First-principles data

Within HSE, Ge on the In site adjacent to W on the In site in cubic indium oxide (remark: shallow levels aren't counted) is found to have a max. stable charge state of 4 e and a minimum stable defect charge q of 2 e.
Cl on the Se site in 2H-tungsten diselenide was studied in HSE (remark: shallow levels aren't counted), where its max. stable charge state equals 1 e and its minimum stable defect charge q equals 0 e.
Antisite Ga on the As sublattice adjacent to the As vacancy in zinc-blende gallium arsenide was studied in HSE (remark: Ga_As–v_As can rearrange into a lower defect; shallow levels aren't counted), where its max. stable charge state equals 2 e.
Sn on the Ga site adjacent to the Ga vacancy in β-gallium oxide was studied in HSE (remark: Sn_Ga–v_Ga(+2) can rearrange into a lower defect; the host may rearrange around Sn_Ga–v_Ga(+2); Sn_Ga–v_Ga can rearrange into a lower defect; shallow levels aren't counted), where its max. stable charge state equals 2 e.
In on the Ga site adjacent to a H interstitial defect in wurtzite gallium nitride was studied in HSE (remark: shallow levels aren't counted), where its max. stable charge state equals 1 e and its minimum stable defect charge q equals -1 e.
Within HSE, Li on the Zn site adjacent to Mg on the Zn site in wurtzite zinc oxide (remark: shallow levels aren't counted) is found to have a max. stable charge state of 0 e and a minimum stable defect charge q of -1 e.
N on a lattice site adjacent to a Si vacancy in diamond cubic silicon was studied in HSE (remark: shallow levels aren't counted), where its max. stable charge state equals 1 e and its minimum stable defect charge q equals -1 e.
N on the O site adjacent to N on the O site in rutile germanium dioxide (space group P4₂/mnm, #136) was studied in HSE (remark: the host may rearrange around N_O–N_O(+4); shallow levels aren't counted), where its max. stable charge state equals 4 e.
Si on the Hf site adjacent to a F interstitial defect in monoclinic hafnium oxide (space group P2₁/c, #14) was studied in HSE (remark: Si_Hf–F_i(+2) can rearrange into a lower defect; Si_Hf–F_i can rearrange into a lower defect; the host may rearrange around Si_Hf–F_i(+2); shallow levels aren't counted), where its max. stable charge state equals 2 e.